Calculated properties

C15H18FeLiN [P-1] by r²SCAN+rVV10 => energy above hull 184 meV/atom, cohesive energy 4.73 eV/atom, density 1.54 g/cm³
Sm3CuSnS7 [P63] by r2SCAN meta-GGA (remark: 4f levels left out) => energy above hull 0.0 meV/atom, density 5.34 g/cm³, formation energy with spin-orbit coupling -1.685 eV/atom; vs experimental value: density 5.49 g/cm³ (hexagonal, calculated from X-ray cell)
TlB3O6 [C2] by r2SCAN meta-GGA => energy above hull 30 meV/atom, cohesive energy 5.86 eV/atom, density 4.41 g/cm³, formation energy with spin-orbit coupling -2.082 eV/atom
Na6MnBr8 [Fm-3m] by r²SCAN+U+rVV10 => energy above hull 3 meV/atom, density 3.44 g/cm³
NbTeSeI2 [C2/m] by r²SCAN+rVV10 => energy above hull 15 meV/atom, cohesive energy 3.56 eV/atom, density 5.80 g/cm³, formation energy with spin-orbit coupling -0.573 eV/atom
C5H5NO2 [P212121] by r²SCAN+rVV10 => energy above hull 174 meV/atom, cohesive energy 5.06 eV/atom, density 1.51 g/cm³
ordered Ba2Sr0.25Ca0.75WO6 [P-1] by r2SCAN meta-GGA => energy above hull 2 meV/atom, cohesive energy 6.16 eV/atom, density 6.68 g/cm³, formation energy with spin-orbit coupling -3.045 eV/atom
PdC10N2H8Br2Cl2 [P-1] by r²SCAN+rVV10 => energy above hull 292 meV/atom, cohesive energy 4.71 eV/atom, density 2.41 g/cm³
SrSbO2Te [Cmcm] by r2SCAN meta-GGA => energy above hull 86 meV/atom, cohesive energy 4.22 eV/atom, density 5.37 g/cm³, formation energy with spin-orbit coupling -1.756 eV/atom
Rb2CeAcTe4 [P2/m] by r²SCAN+rVV10 => energy above hull 4 meV/atom, cohesive energy 4.19 eV/atom, density 5.26 g/cm³, formation energy with spin-orbit coupling -1.702 eV/atom
K3Ca(AsO4)2 [C2/m] by r2SCAN meta-GGA => energy above hull 40 meV/atom, cohesive energy 4.32 eV/atom, density 3.25 g/cm³
ScTa(PO4)2(SO4) [Cc] by r2SCAN meta-GGA => energy above hull 17 meV/atom, cohesive energy 5.86 eV/atom, density 3.43 g/cm³, formation energy with spin-orbit coupling -2.573 eV/atom
Rb2LiInF6 [Fm-3m] by r2SCAN meta-GGA => energy above hull 0.0 meV/atom, cohesive energy 4.10 eV/atom, density 4.59 g/cm³
PaBr3Cl [Cmcm] by r²SCAN+rVV10 => energy above hull 73 meV/atom, cohesive energy 4.29 eV/atom, density 4.93 g/cm³
Li3TaS4 [P-43m] by r²SCAN+rVV10 => energy above hull 101 meV/atom, cohesive energy 4.48 eV/atom, density 2.54 g/cm³, formation energy with spin-orbit coupling -1.290 eV/atom
VOF2 [P31] by r²SCAN+U => energy above hull 18 meV/atom, density 3.49 g/cm³; vs experimental value: VOF2 (phase not stated): density 3.396 g/cm³ (293 K, pycnometry)
Ag2Cr3NbS8 [C2] by r2SCAN meta-GGA => energy above hull 12 meV/atom, cohesive energy 4.17 eV/atom, density 4.43 g/cm³
Cs3Ca2HgF9 [P-3m1] by r2SCAN meta-GGA => energy above hull 1 meV/atom, cohesive energy 4.20 eV/atom, density 5.03 g/cm³, formation energy with spin-orbit coupling -3.223 eV/atom
TlF5 [Cm] by r²SCAN+rVV10 => energy above hull 87 meV/atom, cohesive energy 2.45 eV/atom, density 6.07 g/cm³, formation energy with spin-orbit coupling -1.298 eV/atom
Ba4Te3F2 [C2/m] by r²SCAN+rVV10 => energy above hull 80 meV/atom, cohesive energy 4.77 eV/atom, density 5.33 g/cm³, formation energy with spin-orbit coupling -2.743 eV/atom
Ba2FeO3Br [P4/nmm] by r²SCAN+U+rVV10 => energy above hull 0.0 meV/atom, density 5.85 g/cm³
Cs4MnSbCl12 [P4/mmm] by r²SCAN+U+rVV10 => energy above hull 0.0 meV/atom, density 3.52 g/cm³, formation energy with spin-orbit coupling -1.676 eV/atom
Tb2DyYN4 [P2/m] by r2SCAN meta-GGA (remark: 4f levels left out) => energy above hull 1 meV/atom, density 8.78 g/cm³
PdTeI6 [C2/m] by r²SCAN+rVV10 => energy above hull 79 meV/atom, cohesive energy 2.06 eV/atom, density 5.23 g/cm³, formation energy with spin-orbit coupling -0.095 eV/atom